First-principles data

r2SCAN+rVV10 with HSE06 band edges gives tetragonal AgInSe2 (110) with a cubic BAs (110) overlayer a valence offset (film less substrate) of 0.592 eV and a conduction offset (film less substrate) of 1.46 eV. r2SCAN+rVV10 with HSE06 band edges gives scheelite-type CaZnF4 (001) with a cubic AlP (100) overlayer a valence offset (film less substrate) of 5.55 eV and a conduction offset (film less substrate) of -0.01 eV. r2SCAN+rVV10 with HSE06 band edges gives cubic Si (100) with a scheelite-type SrZnF4 (001) overlayer a valence offset (film less substrate) of -5.49 eV and a conduction offset (film less substrate) of 1.05 eV. r2SCAN+rVV10 with HSE06 band edges gives tetragonal HgCdTe2 (100) [zincblende (110)] with a monoclinic Cu2SnS3 (010) overlayer a valence offset (film less substrate) of -0.26 eV and a conduction offset (film less substrate) of -0.09 eV. r2SCAN+rVV10 with HSE06 band edges predicts that cubic Ge (111) with a cubic SrF2 (111) overlayer has a valence offset (film less substrate) of -4.79 eV and a conduction offset (film less substrate) of 3.61 eV. r2SCAN+rVV10 with HSE06 band edges predicts that cubic BaSnO3 (110) with a tetragonal BaAu2O4 (110) overlayer has a valence offset (film less substrate) of 1.76 eV and a conduction offset (film less substrate) of 2.18 eV. r2SCAN+rVV10 with HSE06 band edges gives orthorhombic GeSe (001) with a tetragonal Sr4As2O (001) overlayer a valence offset (film less substrate) of 0.234 eV and a conduction offset (film less substrate) of 0.650 eV. r2SCAN+rVV10 with HSE06 band edges gives Pnma Cs2S(100) on P42/nmc HfO2(100) a valence offset (film less substrate) of 1.93 eV and a conduction offset (film less substrate) of -1.15 eV. r2SCAN+rVV10 with HSE06 band edges predicts that I-42d MgGeAs2(100) on P63mc ZnO(10-10) has a valence offset (film less substrate) of 2.45 eV and a conduction offset (film less substrate) of 1.44 eV. r2SCAN+rVV10 with HSE06 band edges gives apatite Ca5P3O12F (11-20) with a trigonal ThCu2P2 (0001) overlayer a valence offset (film less substrate) of 3.25 eV and a conduction offset (film less substrate) of -3.94 eV. r2SCAN+rVV10 predicts that tetragonal ZnGeAs2 (110) with a tetragonal AlInP2 (100) [zincblende (110)] overlayer (remark: not checked against measurements) has a valence offset (film less substrate) of -0.70 eV and a conduction offset (film less substrate) of 0.51 eV. r2SCAN+rVV10 with HSE06 band edges gives Pmn21 Cu2CdSiS4(010) on P4/nmm PrSF(001) (remark: 4f levels left out) a valence offset (film less substrate) of 1.05 eV and a conduction offset (film less substrate) of 1.33 eV. r2SCAN+rVV10 with HSE06 band edges gives tetragonal Sr4As2O (001) with a trigonal Pd3P2S8 (0001) overlayer a valence offset (film less substrate) of -1.74 eV and a conduction offset (film less substrate) of -0.963 eV. r2SCAN+rVV10 with HSE06 band edges gives cubic C (100) with a tetragonal Zr3GeO8 (001) overlayer a valence offset (film less substrate) of -2.88 eV and a conduction offset (film less substrate) of -2.47 eV. r2SCAN+rVV10 with HSE06 band edges gives rhombohedral CaCO3 (10-11) with a hexagonal ZnO (11-20) overlayer a valence offset (film less substrate) of 0.744 eV and a conduction offset (film less substrate) of -3.87 eV. r2SCAN+rVV10 with dielectric-dependent hybrid r2SCAN band edges gives F-43m CuI(100) on P-4m2 AlInAs2(001) [zincblende (100)], fit 4 (remark: not checked against measurements) a valence offset (film less substrate) of 0.32 eV and a conduction offset (film less substrate) of 1.67 eV.